At the r2SCAN meta-GGA level, Ir3Te4S2 in C2/m shows a ΔHf of -0.37 eV per atom.

According to r²SCAN+rVV10, SnSe(111) (Cmcm) on top of Sr2SnS4(010) has an ideal work of separation of 0.64 J/m², a d_min (film–substrate) of 2.63 Å and an interfacial dipole shift of 0.82 eV.

At the r²SCAN+U+rVV10 level, triclinic C12H18MnO14S2 in P-1 shows an energy offset ΔE to the next same-spin valence band of 0.29 eV and a magnitude of the VBM offset between spin channels of 1.02 eV.

At the GW (G0W0@r²SCAN) level, orthorhombic PNF2 in Cmc2_1 shows a computed band gap Eg of 9.66 eV.

According to r2SCAN meta-GGA, tetragonal BaAuSn3 in I4mm has a Vzz at the Ba nucleus of 1.68 ×10²¹ V/m², a ηQ(Ba) of 0.00, a modulus of the barium nuclear quadrupole coupling e²Qq/h of 9.58 MHz and a highest nuclear quadrupole resonance frequency of barium of 4.79 MHz.

At the DFT (PBEsol) level, tetragonal Be2Hg2ZnS5 in I-4m2 (-3.6% uniaxial deformation along [110], cell otherwise fixed) shows a lowest optical phonon frequency at Γ (imaginary shown as negative) of 19.23 cm⁻¹.

According to r²SCAN+rVV10, triclinic C9H11NOS in P-1 has an E_hull of 218 meV/atom, an E_coh of 4.68 eV per atom and a D_calc of 1.41 g/cm3.

At the r²SCAN+rVV10 with HSE06 band edges level, an As atom occupying a S lattice site in rhombohedral GaS in R-3m (in the growth regime where the defect forms most readily) shows a defect formation energy E^f for a mid-gap Fermi level of 0.72 eV.

At the r2SCAN meta-GGA level, SrLaNi8B2 in P6/mmm shows a compression modulus of 149 GPa.

According to r²SCAN+rVV10, triclinic La2O2(O2) in P-1 has a volume per atom of 17.9 Å^3/atom.

At the PBE0 level, A15 V3Sn (remark: in its own antiferromagnetic order) shows a total magnetic moment per atom of 0.00 μ_B/atom.

At the HSE06 hybrid DFT level, Sr3ZrSi2O9 in P21/c shows a computed direct gap Eg^dir of 6.29 eV and a computed Eg (with SOC) of 6.22 eV.

At the r²SCAN+SOC level, monoclinic K2TaF7 in P2_1/c shows a valence-band spin splitting of 0.00 meV, a k-linear spin-splitting coefficient of the valence band of 0.00 eV Å, a spin-splitting energy ΔE (CB) of 0.00 meV and a spin-splitting parameter α of the conduction band of 0.00 eV Å.

At the r²SCAN+U level, triclinic CrTi2V3(PO4)6 in P1 shows an E_hull of 49 meV/atom and a D_calc of 3.36 g/cm3.

According to r²SCAN+rVV10, non-crystalline Ti₀.₇₁Bi₀.₂₉Ox (remark: a learned potential made the glass) has a clamped-ion relative permittivity of 5.55 and an ε_static of 35.1.

At the r²SCAN+rVV10 level, monoclinic HgOsO4 in C2/c shows a mean Bader atomic volume of mercury of 29.3 Å^3, a mean Bader atomic volume of osmium of 11.8 Å^3 and a mean Bader atomic volume of oxygen of 16.8 Å^3.

At the r²SCAN with HSE06 band edges level, an interstitial H atom in triclinic Ag10Si4O13 in P-1 shows a trap level Et − Ev (+/0) of 1.58 eV and a trap depth Ec − Et (+/0) of 0.05 eV.

According to r2SCAN meta-GGA, Zr3Pd2Si4 in C2/m has a compression modulus of 159 GPa.

At the r²SCAN+U level, tetragonal CrRhGeO6 in P4_2nm shows a normalized volume derivative of the magnetic moment, (V/M)(dM/dV) of 1.18 and a bulk modulus B of 245 GPa.

According to r2SCAN meta-GGA, tetragonal ordered Mg0.5Cd0.5Se in P-4m2 (under biaxial strain of -1.2% in the (001) plane) has a cell parameter a of 4.227 Å, a cell parameter along the c axis of 6.110 Å, a D_calc of 4.481 g/cm3, a mean NN distance of 2.587 Å, a minimum first-shell coordination distance d_min of Se of 2.566 Å and a maximum distance from Se to its first-shell neighbors of 2.651 Å.

At the r2SCAN meta-GGA level, tetragonal Ni2RhZn in I4/mmm shows a ħω_p (intraband, unscreened) of 4.72 eV, a minimum unscreened ħω_p over polarizations of 4.09 eV, a localised surface plasmon Q factor (−ε1/ε2) for 633 nm light of 0.41, an absorptance averaged over the solar spectrum in the opaque limit of 33 %, a daylight transmittance of a 10 nm film of 17 % and a hyperbolic spectral bandwidth Δ(ħω) of 0.00 eV.

According to HSE06 hybrid DFT, Zn substituting for Na in NaYP2O7 in P21 (1 in 4) has a computed largest eigenvalue gap in the neighborhood of the Fermi level of 3.365 eV, a computed HOMO-LUMO energy gap ΔEHL of 1.841 eV, a total spin magnetic moment of the cell of 1 μB and a maximum spin magnetic moment on a single atom of 0.318 μB.

According to DD-r²SCANH, orthorhombic Rb2TaNbO6 in Imm2 (lattice fixed to that of K2TaNbO6) has a computed lowest direct band-gap energy E_dir of 3.962 eV.

According to DFT (PBEsol), monoclinic TiTaSi2 in P2/m (lattice fixed to that of TiTaAl2) has a N(E) within ~0.2 eV of EF of 0.811 states/eV per atom and a mean magnitude of the group velocity on the Fermi surface of 4.068 10⁵ m/s.